Al2 C3 N6 [R-3c, #167], Si at the Al position (Si_Al), in equilibrium with the host's decomposition products; r2SCAN with HSE06 band edges; formation energy with Fermi level in mid gap: 1.75 eV